CsLiHgS2 in Cmme, at 300 K by r²SCAN+rVV10 → median free path (heat carriers) 11 nm, median speed (heat carriers) 1.4 km/s, median lifetime (heat carriers) 9.0 ps
Ca8N4Se in F-43m, at 300 K by DFT-r2SCAN → median free path (heat carriers) 24 nm, median speed (heat carriers) 2.8 km/s, median lifetime (heat carriers) 8.2 ps
BaSm2O4 in Pnma, at 600 K by DFT-r2SCAN → median free path (heat carriers) 11 nm, median speed (heat carriers) 2.4 km/s, median lifetime (heat carriers) 4.3 ps
SbAs2P in Pm, at 600 K by r²SCAN+rVV10 → median free path (heat carriers) 12 nm, median speed (heat carriers) 1.8 km/s, median lifetime (heat carriers) 6.2 ps
Sc2SeO6 in P321, at 300 K by DFT-r2SCAN → median free path (heat carriers) 45 nm, median speed (heat carriers) 3.7 km/s, median lifetime (heat carriers) 11 ps
Ca6MnN5 in P63/mcm, at 300 K by DFT-r2SCAN → median free path (heat carriers) 25 nm, median speed (heat carriers) 3.7 km/s, median lifetime (heat carriers) 5.7 ps
Ba3SnO in Imma, at 300 K by r²SCAN+rVV10 → median free path (heat carriers) 2.2 nm, median speed (heat carriers) 1.6 km/s, median lifetime (heat carriers) 1.7 ps
Ba3Zr2TiO9 in P-3m1, at 300 K by DFT-r2SCAN → median free path (heat carriers) 5.4 nm, median speed (heat carriers) 3.2 km/s, median lifetime (heat carriers) 3.1 ps
paolovite (Pd2Sn), at 300 K by DFT-r2SCAN → median free path (heat carriers) 3.0 nm, median speed (heat carriers) 1.4 km/s, median lifetime (heat carriers) 2.0 ps
orthorhombic Y2TiO5, at 300 K by DFT-r2SCAN → median free path (heat carriers) 59 nm, median speed (heat carriers) 3.6 km/s, median lifetime (heat carriers) 15 ps
La2CoGeO6 in P21/c, at 600 K by r²SCAN+U → median free path (heat carriers) 16 nm, median speed (heat carriers) 2.9 km/s, median lifetime (heat carriers) 5.1 ps
YRhF6 in R-3, at 600 K by DFT-r2SCAN → median free path (heat carriers) 6.7 nm, median speed (heat carriers) 2.5 km/s, median lifetime (heat carriers) 2.4 ps
Ni3Cr2O8 in C2221, at 300 K by r²SCAN+U → median free path (heat carriers) 66 nm, median speed (heat carriers) 3.5 km/s, median lifetime (heat carriers) 17 ps
Ca2WN3 in P-1, at 300 K by DFT-r2SCAN → median free path (heat carriers) 19 nm, median speed (heat carriers) 2.7 km/s, median lifetime (heat carriers) 6.1 ps
Ba2LuFeO6 in Fm-3m, at 300 K by r²SCAN+U → median free path (heat carriers) 54 nm, median speed (heat carriers) 2.9 km/s, median lifetime (heat carriers) 15 ps
CsTi2Cl7 in P2/c, at 300 K by r²SCAN+U+rVV10 → median free path (heat carriers) 13 nm, median speed (heat carriers) 1.8 km/s, median lifetime (heat carriers) 7.5 ps